formula & symmetry & system & functional & remark & barrier for electrons from InP by HSE06 [eV] \\
\hline
Ba3ZnTiWO9 & P63mc & (10-10) surface & band alignment (HSE06, as a correction to r2SCAN) & about 1.4 eV less on a face of like energy & 3.20 \\